Calculated properties

formula  symmetry  theory  ΔE_hull [meV/atom]  cohesive energy of the solid [eV/atom]  volumetric mass density [g cm⁻³]
triclinic LaVSe4  P-1  r2SCAN+rVV10  137  4.64  4.83
Rb4GeSiSe6  Cm  r2SCAN+rVV10  1  3.45  3.83